DFT results

1. orthorhombic B4P3N in Imm2, orthorhombic: GFN1-xTB (tight binding) (remark: doubtful: the cell and its end members may not have kept one structure) enthalpy of mixing ΔH_mix from the Fmm2 end members BN and BP 135.1 meV per atom